NiCu2Co2 in C2/m by PET-OMat-S (machine-learned potential) -> unit cell volume 112.0 Å³, number of atoms in the cell 10, volume per atom 11.20 Å³